crystal  space group  functional  result
Fe2O4B warwickite  P21/c, No. 14  r2SCAN+U  electrons per atom (filled shells, Fe 3d) 5.9; band centre from the valence band top (filled shells, Fe 3d) -5.28 eV; electrons per atom (filled shells, B 2p) 1.0; band centre from the valence band top (filled shells, B 2p) -6.59 eV; electrons per atom (filled shells, O 2p) 5.1; band centre from the valence band top (filled shells, O 2p) -4.87 eV
Nb3SI4Br3  P3m1, No. 156  r2SCAN+rVV10  electrons per atom (filled shells, Br 4p) 5.2; band centre from the valence band top (filled shells, Br 4p) -3.98 eV